{"compound": "cesium vanadium sulfide CsVS2", "space_group": "C2/c, no. 15", "method": "r2SCAN+rVV10", "rms displacement along one axis at 298 K (Cs) [Å]": 0.151, "rms displacement along one axis at 298 K (V) [Å]": 0.116, "rms displacement along one axis at 298 K (S) [Å]": 0.137}